Computed values

| compound | symmetry | method | result |
|---|---|---|---|
| SrScPt2Al | I-4m2 | r2SCAN | mean Bader basin volume (Sr) 18.5 Å³; mean Bader basin volume (Sc) 11.2 Å³; mean Bader basin volume (Pt) 33.6 Å³; mean Bader basin volume (Al) 9.9 Å³ |
| Mg3FeCr8O16 | P1 | r²SCAN+U | mean Bader basin volume (Mg) 5.2 Å³; mean Bader basin volume (Fe) 11.5 Å³; mean Bader basin volume (Cr) 7.6 Å³; mean Bader basin volume (O) 12.7 Å³ |
| cubic LiRuGa2 | Fm-3m | r2SCAN | mean Bader basin volume (Li) 3.0 Å³; mean Bader basin volume (Ru) 20.6 Å³; mean Bader basin volume (Ga) 15.2 Å³ |
| rhombohedral CsInH | R-3m | r²SCAN+rVV10 | mean Bader basin volume (Cs) 39.8 Å³; mean Bader basin volume (In) 33.8 Å³; mean Bader basin volume (H) 13.6 Å³ |